Calculated properties

formula & space group & functional & formation energy [eV per atom] \\
\hline
BaY2O4 & Cmcm & DFT (PBEsol) & -3.3 \\
InGa2Sn2 & P4/mbm, #127 & r2SCAN meta-GGA & 0.2 \\